When Cs2Co2O5 (P-3c1) is calculated with r²SCAN, the unit cell volume is 424.6 Å³ and the number of atoms in the cell is 18.
We ran GFN1-xTB (tight binding) on Al5As4P (#160) and found that its unit cell volume (hexagonal axes) is 647.6 Å³ and its number of formula units Z is 3.
We ran r²SCAN on Sr3Al3Ge2SbO14 (P321) and found that its unit cell volume is 302.2 Å³, its number of formula units Z is 1 and its volume per atom is 13.14 Å³.
When Cs2Ge2Cl3Br3 (P-4m2) is calculated with GGA-PBEsol, the unit cell volume (10 atoms) is 305.7 Å³ and the volume per atom is 30.57 Å³.
When Lu3O6Pr (#11) is calculated with GGA-PBE, the unit cell volume (20 atoms) is 275.8 Å³ and the volume per atom is 13.79 Å³.
When LuBi(BO3)2 (R-3) is calculated with r²SCAN, the unit cell volume (hexagonal axes) is 364.8 Å³ and the number of atoms in the cell is 30.
We ran r²SCAN on Ge6Nb (#14) and found that its unit cell volume is 1151 Å³ and its number of formula units Z is 8.
When CsRbH2BrCl3 (C2) is calculated with SCAN+rVV10, the unit cell volume (Z = 2) is 456.2 Å³.
We ran GGA-PBEsol on Hg4Se2Te3Zn (#160) and found that its unit cell volume (hexagonal axes) is 926.4 Å³ and its number of formula units Z is 3.
When Cr3Mn2Rh (#123) is calculated with r²SCAN, the unit cell volume is 82.02 Å³ and the number of atoms in the cell is 6.
When Co4Ge5Hf6Si (#8) is calculated with r²SCAN, the unit cell volume is 501.3 Å³, the number of formula units Z is 2 and the volume per atom is 15.67 Å³.
When Hg4Se3Te (#160) is calculated with SG4, the unit cell volume (hexagonal axes) is 728.6 Å³ and the number of formula units Z is 3.
When SrMg2RhZn (P4/mmm) is calculated with r²SCAN, the unit cell volume is 121.0 Å³ and the number of formula units Z is 1.
When Ba2Au (Fm-3m) is calculated with r²SCAN+rVV10, the unit cell volume (Z = 4) is 484.3 Å³ and the volume per atom is 40.36 Å³.
When Pd3Ir (C2/c) is calculated with PET-OMat-S (machine-learned potential), the unit cell volume is 240.0 Å³ and the number of atoms in the cell is 16.
When InMgPTe (#31) is calculated with HSEsol, the unit cell volume (Z = 2) is 228.2 Å³ and the volume per atom is 28.53 Å³.
When STeW (#216) is calculated with PET-OMAD-S (machine-learned potential), the unit cell volume (48 atoms) is 1046 Å³.
We ran r²SCAN on BGe2Ru3Zr3 (#189) and found that its unit cell volume (9 atoms) is 138.5 Å³.
We ran r²SCAN on Mg5S2Te4Zn (#156) and found that its unit cell volume (12 atoms) is 348.1 Å³ and its volume per atom is 29.01 Å³.
When HgPbS2 (#26) is calculated with HSE, the unit cell volume (8 atoms) is 242.5 Å³.
When DyGa2Ni (#63) is calculated with r²SCAN, the unit cell volume is 271.2 Å³ and the number of formula units Z is 4.
We ran GGA-PBEsol on KBiS2 (P-3m1) and found that its unit cell volume (Z = 1) is 107.6 Å³ and its volume per atom is 26.89 Å³.
When PtRhNiAl3 (I4/mmm) is calculated with GGA-PBEsol, the unit cell volume (24 atoms) is 313.1 Å³ and the volume per atom is 13.04 Å³.
We ran GGA-PBEsol on Ge4Ni3Pt (#123) and found that its unit cell volume is 106.5 Å³, its number of atoms in the cell is 8 and its volume per atom is 13.31 Å³.